First-principles data

mBEEF predicts that fluorite-type PtAl2 (space group Fm-3m) has a volume of the unit cell (Z = 4) of 202.6 Å³.
LDA predicts that Al<sub>6</sub>N<sub>3</sub>AsP<sub>2</sub> (space group P31m) has a volume of the unit cell of 178.5 Å³ and a number of atoms in the cell of 12.
r²SCAN+rVV10 gives Nb<sub>4</sub>NiB (space group P4/mcc) a volume of the unit cell of 174.2 Å³ and a number of formula units Z of 2.
PET-OMAD-S (machine-learned potential) gives Ga<sub>6</sub>NSb<sub>3</sub>As<sub>2</sub> (space group Pm) a volume of the unit cell of 279.3 Å³ and a number of atoms in the cell of 12.
SevenNet-l3i5 (machine-learned potential) predicts that CrNi<sub>4</sub> (space group I4/m) has a volume of the unit cell (10 atoms) of 109.2 Å³.
r2SCAN predicts that Ca<sub>2</sub>Co<sub>2</sub>SiN (space group Immm) has a volume of the unit cell (12 atoms) of 197.7 Å³.
PET-MAD-S 1.6 (machine-learned potential) gives rock salt zinc(II) sulfide a volume of the unit cell (Z = 4) of 129.6 Å³.
r²SCAN, at 300 K with vibrations predicts that CsCl-type TiCo has a volume of the unit cell (2 atoms) of 26.90 Å³ and a volume per atom of 13.45 Å³.